Zr6Si11 (Amm2, no. 38) by r2SCAN → unit cell volume (Z = 2) 597.7 Å³
LiHfRhPb (F-43m, no. 216) by PBEsol → volume of the conventional unit cell (Z = 4) 268.2 Å³
Ag2HgGeSe4 (I-42m, no. 121) by r2SCAN → unit-cell volume 425.6 Å³, number of formula units Z 2
VAu4 (C2/m) by SevenNet-l3i5 (machine-learned potential) → unit cell volume 173.5 Å³, number of atoms in the cell 10, volume per atom 17.35 Å³
delta′-Ti2N (I41/amd) by LDA → conventional cell volume (Z = 4) 144.7 Å³, volume per atom 12.06 Å³
CdGa4 (I4/m, no. 87) by r²SCAN+rVV10 → conventional cell volume (Z = 2) 184.5 Å³
Ag3InCu2Sn2 (Amm2, no. 38) by HSE06 (remark: doubtful: it relaxed to a cell whose proportions differ from the given one's by over 8%) → volume of the conventional unit cell (16 atoms) 301.3 Å³
CsAgCl2 (P4/nmm, no. 129) by MACE-MPA-0 (machine-learned potential) → unit cell volume 268.8 Å³, number of atoms in the cell 8